formula & space group & method & tuned short-range exact-exchange admixture [%] & Wannier spread Ω of the orbital used for tuning [Å²] \\
\hline
Sc3Ga5O12 & Ia-3d & an optimally tuned hybrid (PBE-based) & 26.9 & 1.12 \\
rock-salt BaO & Fm-3m & an optimally tuned hybrid (PBE-based) & 22.9 & 1.74 \\
CdIn2Br4 & Pbam & an optimally tuned hybrid (PBE-based) & 47.7 & 2.48 \\
O₃Sr & Aea2 & an optimally tuned hybrid (PBE-based) & 41.4 & 2.40 \\
CaCu2S2 & P-3m1 & an optimally tuned hybrid (PBE-based) & 25.8 & 2.46 \\